DFT results

We ran DFT-HSE06 on monoclinic WAs<sub>2</sub> in C2/m and found that its volume of the unit cell is 200.2 Å³ and its number of atoms in the cell is 12.